Computed values

crystal	space group	functional	density of states at the Fermi energy [per eV per atom]
Pa2ScB6C3	P6/mmm	r²SCAN	0.48
rhombohedral Bi6 Pd1 Pt1	R-3	r2SCAN+rVV10	0.50
Ir2Al5	P63/mmc	r²SCAN	0.083
cubic Nb15 Ru1	Pm-3m	r²SCAN	1.18
trigonal Ga1 La1 Ni1 Pd1	P-3m1	r²SCAN	0.56
PdMo6Te6	C2	r2SCAN+rVV10	0.49
Mg4Ag2Au3	C2/m	r²SCAN	0.28
Zr3Zn2	P42/mnm	r²SCAN	0.99